DFT results

crystal & symmetry & case & theory & remark & result \\
\hline
Al4SeS5 & #1 & - & PBE0 & - & calculated band gap 4.7 eV \\
PbVO3 & P4mm & - & r2SCAN+U & - & gap slope with pressure -39.5 meV/GPa; calculated gap slope with log volume 1.83 eV; calculated least direct gap slope with log volume 2.68 eV; log moment slope with log volume 0.33; hydrostatic bulk modulus 46.4 GPa \\
B3P2Sb & #44 & at 2 GPa & r²SCAN & - & lowest optical phonon at the zone centre (negative if imaginary) 184.2 cm⁻¹; mean lattice thermal conductivity at 300 K 152.1 W/(m K); mean lattice thermal conductivity at 300 K with a single isotope of each element 170.1 W/(m K) \\
Zn4InSe5 & #160 & - & r2SCAN+rVV10 & - & states at the Fermi level per eV per atom of its element (Zn 3d) 0.002; states at the Fermi level per eV per atom of its element (In 5s) 0.34; states at the Fermi level per eV per atom of its element (In 5p) 0.084; states at the Fermi level per eV per atom of its element (Se 4p) 0.093 \\
Mg2Sn2AsP3 & C2 & (11-1) surface, ending in MgSnP2 over MgSnAsP, from the bulk band edges & r2SCAN+rVV10 & - & surface ionization energy 5.6 eV \\
NaCu2UBr8 & P-1 & - & HSE & - & calculated band gap 1.4 eV \\
Cu3CdHfO6 & #160 & - & vdW-DF-C09 & - & density of states within about 0.4 eV of the Fermi level 0.907 states/eV per atom; largest spin moment on one atom 0.001 μB \\
HfTiNbSn & #99 & - & r²SCAN & - & elastic Debye temperature 297.4 K \\
Fr2GeP2 & #72 & - & r2SCAN+rVV10 & - & electrons per atom (filled shells, Ge 4s) 1.3; band centre from the valence band top (filled shells, Ge 4s) -9.34 eV; electrons per atom (filled shells, Ge 4p) 2.5; electrons per atom (filled shells, P 3p) 4.1; band centre from the valence band top (filled shells, P 3p) -1.93 eV \\
C4HN5 & P21/c & - & GW (G₀W₀@PBEsol) & - & calculated band gap 6.6 eV \\
C13H8BrNO3S & #2 & - & r2SCAN+rVV10 & - & hole mass (along a) 0.81 m_e; hole mass (at 8° from the normal to the ac plane) 16 m_e; hole mass (at 11° from c) 39 m_e \\
BiHgN & #12 & - & r2SCAN+rVV10 & - & formation energy 0.1 eV/atom \\
Ba3Al2 & Cmmm & - & r²SCAN & - & reflectance (450 nm) 43 %; reflectance (550 nm) 47 %; reflectance (633 nm) 49 %; reflectance (650 nm) 49 % \\
a-Ta0.59Ti0.23Te0.18O2.29 & - & - & r2SCAN+rVV10 & a learned potential made the glass & density 6.470 g/cm³; Young's modulus 84.101 GPa; mean coordination of the cations 5.317; mean bond length 1.949 Å; formation energy -2.766 eV/atom \\
RhAuIn4 & P4/mmm & - & r2SCAN-L & - & density of states within about 0.4 eV of the Fermi level 0.446 states/eV per atom \\
BaGa2As2 & #14 & Ga vacancy defect (Vac_{Ga}), crystallographic site 4e at (0.44, 0.01, 0.76), synthesis conditions most favoring the defect & r2SCAN+rVV10 with HSE06 band edges & - & formation energy with Fermi level in mid gap 1.44 eV \\
NiTc2O8 & #147 & - & r2SCAN+U & - & shear modulus 13 GPa; Young's modulus 31 GPa \\
InAl3S4 & #186 & - & MACE-MPA-0+D3(BJ) (machine-learned potential) & - & elastic constant C44 8.98 GPa; Poisson's ratio (Hill average) 0.266 \\
Sr4PtZn3 & #25 & - & r²SCAN & - & elastic constant (C11) 44.4 GPa; elastic constant (C12) 21.6 GPa; elastic constant (C13) 25.4 GPa; elastic constant (C22) 58.2 GPa; elastic constant (C23) 23.3 GPa; elastic constant (C33) 37.5 GPa \\
Cu5TaO6 & #12 & - & r2SCAN+U+rVV10 & - & shear modulus 37 GPa; Young's modulus 102 GPa \\
Sc2MgAg & #123 & - & r²SCAN & metallic, and in good metals electrons carry most of the heat & bulk over shear modulus 1.54; longitudinal sound speed 5.37 km/s; transverse sound speed 3.17 km/s; mean sound speed 3.51 km/s; Debye temperature 378 K; minimum lattice thermal conductivity 0.85 W/(m K) \\
Pb2Cd3O7 & #36 & - & HSE & - & calculated band gap 0.7 eV \\
chi-phase Ti5Re24 & - & - & r²SCAN & - & interband ε2 (0.5 eV) 77; interband ε2 (0.75 eV) 53; interband ε2 (1 eV) 54; interband ε2 (1.25 eV) 44; interband ε2 (1.5 eV) 40; interband ε2 (2 eV) 41 \\
Zr8Fe3Ge & #89 & - & GGA-PBEsol & - & magnetic moment 0.1 μB/atom \\
Ti3Ir on Si(110) & - & - & r²SCAN & - & interface energy -0.28 J/m² \\
magnesium silver antimonide (MgAgSb) & #62 & - & r²SCAN & - & interband ε2 (0.5 eV) 1.6; interband ε2 (0.75 eV) 2.6; interband ε2 (1 eV) 4.3; interband ε2 (1.25 eV) 5.4; interband ε2 (1.5 eV) 7.7; interband ε2 (2 eV) 23 \\
Y8P3Te3Se & #166 & - & r2SCAN+rVV10 & metallic, and in good metals electrons carry most of the heat & bulk over shear modulus 1.61; longitudinal sound speed 5.03 km/s; transverse sound speed 2.93 km/s; mean sound speed 3.25 km/s; Debye temperature 324 K; minimum lattice thermal conductivity 0.68 W/(m K) \\
YTiFe4 & #216 & - & r²SCAN & - & mean Bader basin volume (Y) 14.2 Å³; mean Bader basin volume (Ti) 12.7 Å³; mean Bader basin volume (Fe) 15.9 Å³ \\
CaLaMn2O6 & #31 & - & r2SCAN+U & - & volume 11 Å³/atom \\
Sc4GaAl2N7 & Cm & neutral N vacancy (site 3 of 7), 28-atom cell & MVS & - & calculated widest gap near the Fermi level 0.392 eV; calculated gap between filled and empty levels 0.000 eV \\
V2RuN & R3m & - & r²SCAN & - & interband ε2 (0.5 eV) 49; interband ε2 (0.75 eV) 66; interband ε2 (1 eV) 62; interband ε2 (1.25 eV) 48; interband ε2 (1.5 eV) 52; interband ε2 (2 eV) 49 \\
maxwellite-type NaFe(SO4)F & - & - & r2SCAN+U & - & electrons per atom (filled shells, Fe 3d) 6.2; band centre from the valence band top (filled shells, Fe 3d) -3.15 eV; electrons per atom (filled shells, S 3p) 1.2; band centre from the valence band top (filled shells, S 3p) -7.94 eV; electrons per atom (filled shells, O 2p) 5.0; band centre from the valence band top (filled shells, O 2p) -4.65 eV \\